Calculated properties

Formula & Symmetry & System & Method & Remark & Result \\
\hline
InRuO4 & P2_1/c & T = 600 K & r2SCAN meta-GGA & - & cubic forces at classical thermal displacements percent of harmonic 22; four phonon percent of heat carrying phonons scattering 10; tunnelling percent of conductivity 9 \\
Pt2NiAgCo8 & P2/m & ε_[010] = +2%, uniaxial & HSE06 hybrid DFT & - & density of states within about 0.4 eV of the Fermi level 0.248 states/eV per atom; spin polarisation near the Fermi level -32.09 %; largest spin moment on one atom 2.224 μB \\
AgCuCrF6(11-1) slab & C2/c & top layer half a plane of Ag, then F and Cu, from the bulk band edges & HSE06 hybrid DFT & - & surface ionization energy 6.6 eV \\
La3GaO6 & Cmc2_1 & Mg at the La position (Mg_La), 8b site (0.19, 0.39, 0.04) & r²SCAN with HSE06 band edges & further charges may be stable & transition level above valence band (+1/-1) 1.42 eV; transition level below conduction band (+1/-1) 4.06 eV \\
Ia-3 Y2O3(110) on P-4m2 Si3Ge(112) [diamond structure (110)] & - & - & r²SCAN+rVV10 with HSE06 band edges & - & valence offset (film less substrate) -4.11 eV; conduction offset (film less substrate) 0.74 eV \\
TaAuZn & P4/nmm & - & r2SCAN meta-GGA & - & field gradient Vzz (Ta) 1.51 ×10²¹ V/m²; field gradient's asymmetry (Ta) 0.00; quadrupole coupling size (Ta) 116 MHz; highest NQR line (Ta) 24.9 MHz; field gradient Vzz (Zn) 1.25 ×10²¹ V/m²; field gradient's asymmetry (Zn) 0.00 \\
Dy2OS2 & Pnma & vacancy on the O sublattice (V_O), at the defect's most favorable μ limit & r²SCAN with HSE06 band edges & further charges may be stable & formation energy with Fermi level in mid gap -0.30 eV \\
Rb2Sc6S9(0001) slab & P-31m & - & r2SCAN meta-GGA & - & surface energy 0.3 J/m2 \\
CsNa2CuO2 & I4/mmm & - & HSE06+BSE & - & binding energy of the lowest direct exciton 1.228 eV; energy of the lowest bright exciton 3.109 eV \\
Th11Os14Ta4B2O20 & P4/mmm & - & r2SCAN meta-GGA & - & bulk modulus 234 GPa \\
LuV2O6 & P-1 & - & r²SCAN+U & - & highest mode slope 0.1 cm-1/GPa; highest mode Gruneisen parameter 0.01; bulk modulus 105 GPa \\
GaAl4N5 & R3m & - & DFT (PBEsol) & - & elastic constant C13 83.19 GPa; elastic constant C33 428.0 GPa; elastic constant C44 99.42 GPa; Poisson's ratio (Hill average) 0.256; Vickers hardness (empirical estimate) 17.45 GPa; longitudinal speed of sound in a polycrystal 9.557 km/s \\
21R-SiC & R3m & vacancy on the C sublattice (V_C), site at 0 0 0.13, multiplicity 3, Wyckoff letter a & DD-RSH-CAM & - & transition level below conduction band (+2/+1) 1.04 eV; transition level above valence band (+1/0) 2.16 eV; transition level below conduction band (+1/0) 0.80 eV \\
Sc3Zr3TiN8 & R-3m & - & r2SCAN meta-GGA & - & elastic constant (C11) 454 GPa; elastic constant (C12) 114 GPa; elastic constant (C13) 108 GPa; elastic constant (C33) 401 GPa; elastic constant (C44) 155 GPa; elastic constant (C14) -4.7 GPa \\
PdAg2 & I4/mmm & - & r2SCAN meta-GGA & - & permittivity at 633 nm (ε1) -6.6; permittivity at 633 nm (ε2) 14 \\
AsSO3F & P21/m & - & evGW@r²SCAN & - & calculated band gap 7.2 eV \\